When Mg2SiGeO6 in C2/m, No. 12 is calculated with DFT-LDA, the unit cell volume is 170.1 Å³ and the number of formula units Z is 2.